First-principles data

r²SCAN gives CaBi2RuO8 (P2/m) a 2p orbital population per O atom (occupied states) of 4.9 and an occupied O 2p band centre relative to EF of -3.51 eV.
r²SCAN predicts that Ba3Pd2Au3 (#63) has a 5p orbital population per Ba atom (occupied states) of 6.0, an occupied Ba 5p band centre relative to EF of -13.83 eV, a 4d orbital population per Pd atom (occupied states) of 9.7, an occupied Pd 4d band centre relative to EF of -2.29 eV, a 5d orbital population per Au atom (occupied states) of 9.8 and an occupied Au 5d band centre relative to EF of -4.40 eV.
r²SCAN predicts that Sc4NiIr2Zn (#166) has a 3d orbital population per Zn atom (occupied states) of 9.9 and an occupied Zn 3d band centre relative to EF of -7.63 eV.
r²SCAN gives HoAlO3 (Pnma) a 5d orbital population per Ho atom (occupied states) of 1.2, an occupied Ho 5d band center relative to the valence band maximum of -2.66 eV, a 3p orbital population per Al atom (occupied states) of 0.7, an occupied Al 3p band center relative to the valence band maximum of -3.72 eV, a 2p orbital population per O atom (occupied states) of 5.1 and an occupied O 2p band center relative to the valence band maximum of -2.09 eV.
r²SCAN predicts that Sc2Ni6Ga (#12) has a 4p orbital population per Ga atom (occupied states) of 2.7 and an occupied Ga 4p band centre relative to EF of -3.60 eV.
r²SCAN gives Y6HfS8 (#225) a 4d orbital population per Y atom (occupied states) of 2.1, a 5d orbital population per Hf atom (occupied states) of 2.9, a 3p orbital population per S atom (occupied states) of 4.6 and an occupied S 3p band centre relative to EF of -5.30 eV.
r2SCAN+rVV10 predicts that Rb3Y3TiS8 (#166) has a 4p orbital population per Rb atom (occupied states) of 6.0, an occupied Rb 4p band center relative to the valence band maximum of -10.26 eV, a 4d orbital population per Y atom (occupied states) of 1.8, a 3d orbital population per Ti atom (occupied states) of 2.5, a 3p orbital population per S atom (occupied states) of 4.9 and an occupied S 3p band center relative to the valence band maximum of -1.70 eV.
r2SCAN+rVV10 gives TlAuCl5 (P-1) a 6s orbital population per Tl atom (occupied states) of 1.5, an occupied Tl 6s band center relative to the valence band maximum of -3.88 eV, a 6p orbital population per Tl atom (occupied states) of 1.0, a 5d orbital population per Au atom (occupied states) of 9.0, an occupied Au 5d band center relative to the valence band maximum of -3.81 eV and a 3p orbital population per Cl atom (occupied states) of 5.3.
r2SCAN+rVV10 gives WMoTe2Se2 (#187) a 5d orbital population per W atom (occupied states) of 4.9, an occupied W 5d band center relative to the valence band maximum of -3.25 eV, a 4d orbital population per Mo atom (occupied states) of 5.5, an occupied Mo 4d band center relative to the valence band maximum of -2.23 eV, a 5s orbital population per Te atom (occupied states) of 1.8 and an occupied Te 5s band center relative to the valence band maximum of -11.26 eV.
r2SCAN+rVV10 gives Tl2MgBrCl3 (#71) a 6s orbital population per Tl atom (occupied states) of 2.0, an occupied Tl 6s band center relative to the valence band maximum of -3.26 eV, a 6p orbital population per Tl atom (occupied states) of 0.7, a 4p orbital population per Br atom (occupied states) of 5.5, an occupied Br 4p band center relative to the valence band maximum of -2.01 eV and a 3p orbital population per Cl atom (occupied states) of 5.6.
r2SCAN+rVV10 predicts that C13H15NO4Zn (#2) has a 2p orbital population per C atom (occupied states) of 2.7, an occupied C 2p band center relative to the valence band maximum of -5.54 eV, a 2p orbital population per O atom (occupied states) of 4.7 and an occupied O 2p band center relative to the valence band maximum of -4.37 eV.
r²SCAN predicts that Sc8Ni2Ru (#12) has a 3d orbital population per Sc atom (occupied states) of 1.9, an occupied Sc 3d band centre relative to EF of -1.36 eV, a 3d orbital population per Ni atom (occupied states) of 8.8, an occupied Ni 3d band centre relative to EF of -2.03 eV, a 4d orbital population per Ru atom (occupied states) of 7.6 and an occupied Ru 4d band centre relative to EF of -2.13 eV.
r2SCAN+rVV10 gives BaSrMgSbP (#36) a 3p orbital population per P atom (occupied states) of 5.0 and an occupied P 3p band center relative to the valence band maximum of -1.69 eV.
r²SCAN gives La2CoNiSi4 (Amm2) a 3d orbital population per Ni atom (occupied states) of 8.9, an occupied Ni 3d band centre relative to EF of -2.29 eV, a 3p orbital population per Si atom (occupied states) of 2.9 and an occupied Si 3p band centre relative to EF of -3.21 eV.
r²SCAN predicts that Cs3Ba4(CO3)3F5 (P63mc) has a 5p orbital population per Cs atom (occupied states) of 5.9, an occupied Cs 5p band center relative to the valence band maximum of -6.57 eV, a 5p orbital population per Ba atom (occupied states) of 5.9, an occupied Ba 5p band center relative to the valence band maximum of -10.31 eV, a 2p orbital population per C atom (occupied states) of 1.4 and an occupied C 2p band center relative to the valence band maximum of -5.51 eV.
r²SCAN gives La3PtSi3 (Imm2) a 5d orbital population per La atom (occupied states) of 2.1, an occupied La 5d band centre relative to EF of -2.14 eV, a 4f orbital population per La atom (occupied states) of 0.2, an occupied La 4f band centre relative to EF of -1.67 eV, a 5d orbital population per Pt atom (occupied states) of 8.9 and an occupied Pt 5d band centre relative to EF of -3.80 eV.
r²SCAN gives MgRh2Al2 (#127) a 4d orbital population per Rh atom (occupied states) of 8.6, an occupied Rh 4d band centre relative to EF of -2.80 eV, a 3p orbital population per Al atom (occupied states) of 2.3 and an occupied Al 3p band centre relative to EF of -3.81 eV.
r²SCAN gives Sc4Rh2CuAg (R-3m) a 3d orbital population per Sc atom (occupied states) of 1.8, an occupied Sc 3d band centre relative to EF of -2.20 eV, a 4d orbital population per Rh atom (occupied states) of 8.5, an occupied Rh 4d band centre relative to EF of -2.70 eV, a 3d orbital population per Cu atom (occupied states) of 9.7 and an occupied Cu 3d band centre relative to EF of -3.42 eV.
r2SCAN+rVV10 gives C26H26F6N8O6Si (#2) a 3p orbital population per Si atom (occupied states) of 0.6, an occupied Si 3p band center relative to the valence band maximum of -6.91 eV, a 2p orbital population per C atom (occupied states) of 2.6, an occupied C 2p band center relative to the valence band maximum of -5.35 eV, a 2p orbital population per O atom (occupied states) of 4.5 and an occupied O 2p band center relative to the valence band maximum of -3.36 eV.
r2SCAN+rVV10 predicts that Rb4Ru2OCl10 (I4/mmm) has a 3p orbital population per Cl atom (occupied states) of 5.5 and an occupied Cl 3p band center relative to the valence band maximum of -2.28 eV.
r²SCAN gives La2Pt6AlB (#107) a 5d orbital population per La atom (occupied states) of 2.0, an occupied La 5d band centre relative to EF of -3.56 eV, a 4f orbital population per La atom (occupied states) of 0.2, an occupied La 4f band centre relative to EF of -2.56 eV, a 5d orbital population per Pt atom (occupied states) of 9.0 and an occupied Pt 5d band centre relative to EF of -3.59 eV.
r²SCAN predicts that Ba7Ga(BO3)6 (#148) has a 5p orbital population per Ba atom (occupied states) of 5.9, an occupied Ba 5p band centre relative to EF of -10.45 eV, a 4s orbital population per Ga atom (occupied states) of 0.5, an occupied Ga 4s band centre relative to EF of -6.96 eV, a 4p orbital population per Ga atom (occupied states) of 0.8 and an occupied Ga 4p band centre relative to EF of -4.88 eV.
r2SCAN+rVV10 gives La4P2SeBr (#10) a 4p orbital population per Se atom (occupied states) of 4.6, an occupied Se 4p band centre relative to EF of -4.12 eV, a 4p orbital population per Br atom (occupied states) of 5.2 and an occupied Br 4p band centre relative to EF of -6.44 eV.
r²SCAN predicts that Y2Ni2Pt5Zn (#127) has a 3d orbital population per Zn atom (occupied states) of 10 and an occupied Zn 3d band centre relative to EF of -7.14 eV.